{"compound": "triclinic CrSnSe2", "space_group": "P1, triclinic", "method": "r2SCAN", "effective mass m_n* for electrons 12° away from the a axis [m_0]": 0.77, "electron effective mass m_e* (15° off the b-axis) [m_0]": 1.6, "electron effective mass in a direction tilted 15 degrees from the perpendicular to the ab plane [m_0]": 4.3}
{"compound": "orthorhombic TlEuCl3", "space_group": "Cmcm, orthorhombic", "method": "r2SCAN+rVV10", "electron mass parallel to the a-axis [m_0]": 0.45, "effective electron mass in the b direction [m_0]": 0.48, "electron m* (∥ c) [m_0]": 0.63}
{"compound": "monoclinic Ga2SeS2", "space_group": "Cc, monoclinic", "method": "r2SCAN", "electron effective mass in a direction tilted 4 degrees from the perpendicular to the ab plane [m_0]": 0.20, "effective mass m_n* for electrons 4° away from the a axis [m_0]": 0.31, "effective electron mass in the b direction [m_0]": 0.32}
{"compound": "triclinic KNa2MnCl6", "space_group": "P1, triclinic", "method": "r2SCAN+U+rVV10", "effective mass of electrons at an angle of 27° to [10−1] [m_0]": 9.2, "effective mass of electrons at an angle of 9° to [011] [m_0]": 16}
{"compound": "trigonal LiRaRhF6", "space_group": "P312, trigonal", "method": "r2SCAN", "effective mass of electrons in the (001) plane [m_0]": 11, "electron m* (∥ c) [m_0]": 12}
{"compound": "triclinic C22H24O2", "space_group": "P-1, triclinic", "method": "r2SCAN+rVV10", "effective mass m_n* for electrons 6° away from the a axis [m_0]": 2.2, "electron effective mass m_e* (6° off the b-axis) [m_0]": 9.8}
{"compound": "tetragonal Pb2MnO4", "space_group": "P-421c, tetragonal", "method": "r2SCAN+U", "effective mass of electrons in the (001) plane [m_0]": 5.1, "electron m* (∥ c) [m_0]": 2.7}
{"compound": "monoclinic Sr3Ce2HfAs6", "space_group": "C2/m, monoclinic", "method": "r2SCAN+rVV10", "electron effective mass in a direction tilted 9 degrees from the perpendicular to the ab plane [m_0]": 22, "effective mass m_n* for electrons 9° away from the a axis [m_0]": 31, "effective electron mass in the b direction [m_0]": 34}
{"compound": "trigonal BiUTiO6", "space_group": "P-31c, trigonal", "method": "r2SCAN+U", "effective mass of electrons in the (001) plane [m_0]": 3.2, "electron m* (∥ c) [m_0]": 3.7}
{"compound": "Ta9VO25", "space_group": "I-4", "method": "r2SCAN", "effective mass of electrons in the (001) plane [m_0]": 27, "electron m* (∥ c) [m_0]": 0.95}
{"compound": "triclinic C13H3BBr6F2N2S", "space_group": "P-1, triclinic", "method": "r2SCAN+rVV10", "effective mass of electrons at an angle of 5° to [101] [m_0]": 11, "effective mass of electrons at an angle of 11° to [110] [m_0]": 29, "effective mass of electrons at an angle of 6° to [1−1−1] [m_0]": 36}